First-principles data

* MgGa<sub>2</sub>Te<sub>4</sub> (Pmn2<sub>1</sub>, orthorhombic): r²SCAN+rVV10 unit cell volume (14 atoms) 444.2 Å³, volume per atom 31.73 Å³
* BaAgGe (P-6m2, hexagonal): r2SCAN unit cell volume (Z = 1) 86.79 Å³